Simulation summary

Ta in Im-3m, cubic by DFT-r2SCAN → density of states within about 0.2 eV of the Fermi level 1.280 states/eV per atom, mean Fermi velocity 6.123 10⁵ m/s, energy relative to the Pm-3n structure -11.26 meV/atom
C15 LuIr2 by MS2 → density of states within about 0.2 eV of the Fermi level 0.674 states/eV per atom
Ba2CuO2F2 in I4/mmm, tetragonal, at a pressure of 8 GPa by MS2 → density of states within about 0.2 eV of the Fermi level 0.100 states/eV per atom
TmTl, (110) film, about 11 Å thick, with Zn for the outermost Tl by DFT-PBEsol → density of states within about 0.2 eV of the Fermi level 4.846 states/eV per atom, spin polarisation near the Fermi level -90.07 %, largest spin moment on one atom 1.252 μB
NbZr2C in Cmcm, +3% biaxial strain in the (010) plane, other dimensions held by DFT-HSE06 → density of states within about 0.2 eV of the Fermi level 0.728 states/eV per atom, energy relative to the unstrained cell 30.97 meV/atom, mean in-plane stress, positive in tension 9.351 GPa
Os2B3 in P63/mmc, hexagonal by SCAN → density of states within about 0.2 eV of the Fermi level 0.147 states/eV per atom
CaTeSe2 in P4mm, tetragonal by BEEF-vdW (remark: doubtful: the k-mesh, or the interpolation on it, may be too coarse) → density of states within about 0.2 eV of the Fermi level 0.029 states/eV per atom
Cr2GaC in C2/m, monoclinic by OFR2 → density of states within about 0.2 eV of the Fermi level 0.970 states/eV per atom, mean Fermi velocity 1.653 10⁵ m/s, spin polarisation near the Fermi level 53.45 %, largest spin moment on one atom 1.895 μB
YNi3Al2 in Cmmm, orthorhombic by r2SCAN-L → density of states within about 0.2 eV of the Fermi level 0.754 states/eV per atom
Zr4Ru2NiGa in R-3m, rhombohedral, ε_[0001] = +0.8%, uniaxial by DFT-r2SCAN → density of states within about 0.2 eV of the Fermi level 0.746 states/eV per atom, energy relative to the unstrained cell 0.378 meV/atom, uniaxial stress, positive in tension 0.857 GPa
Co5Pt2 in C2/m, monoclinic by DFT-HSE06 → density of states within about 0.2 eV of the Fermi level 0.342 states/eV per atom, spin polarisation near the Fermi level -38.46 %, largest spin moment on one atom 2.153 μB
Lu3NiGa2Al3 in P-62m, hexagonal by vdW-DF-cx → density of states within about 0.2 eV of the Fermi level 0.270 states/eV per atom
Sr2AgGa3 in Pmm2, orthorhombic by mBEEF → density of states within about 0.2 eV of the Fermi level 0.552 states/eV per atom
VW2S4 in C2/m by DFT-r2SCAN → density of states within about 0.2 eV of the Fermi level 0.294 states/eV per atom, spin polarisation near the Fermi level 12.64 %, largest spin moment on one atom 2.357 μB
NbCoGa2 in P4/mmm, tetragonal, -3% strain along [100], no Poisson relaxation by SCAN+rVV10 → density of states within about 0.2 eV of the Fermi level 0.380 states/eV per atom, mean Fermi velocity 5.044 10⁵ m/s, spin polarisation near the Fermi level -1.53 %, largest spin moment on one atom 0.813 μB
YPtP(11-20) surface in P-6m2, hexagonal, film 12.2 angstroms in thickness by v2-sregTM → density of states within about 0.2 eV of the Fermi level 0.361 states/eV per atom
VRuPd2 in P4/mmm, on the lattice of VRuCo2 by TM → density of states within about 0.2 eV of the Fermi level 0.688 states/eV per atom, mean Fermi velocity 3.742 10⁵ m/s
SnSiP2 in I-42d, tetragonal by optB88-vdW → density of states within about 0.2 eV of the Fermi level 0.057 states/eV per atom
HfZr4CN4(010) surface in Imm2, orthorhombic, film 4.6 angstroms in thickness by DFT-PBEsol (remark: doubtful) → density of states within about 0.2 eV of the Fermi level 0.485 states/eV per atom
TiTaAu in P4/nmm by DFT-PBEsol → density of states within about 0.2 eV of the Fermi level 0.908 states/eV per atom, shear modulus (Hill average) 67.19 GPa, Young's modulus (Hill average) 178.7 GPa, elastic constant C11 228.7 GPa, elastic constant C12 135.8 GPa, elastic constant C13 150.3 GPa
AlNb4Mo5 in P4/mmm, tetragonal by GAM → density of states within about 0.2 eV of the Fermi level 0.910 states/eV per atom
YZnSn2(100) surface in P4/nmm, tetragonal, film 4.3 angstroms in thickness by DFT-HSE06 → density of states within about 0.2 eV of the Fermi level 0.628 states/eV per atom
Y2CuAs2(11-20) surface in P63/mmc, hexagonal, film 6.1 angstroms in thickness by SOGGA → density of states within about 0.2 eV of the Fermi level 0.428 states/eV per atom
HfZrTiTe6 in P3m1, trigonal by DFT (LDA) → density of states within about 0.2 eV of the Fermi level 0.388 states/eV per atom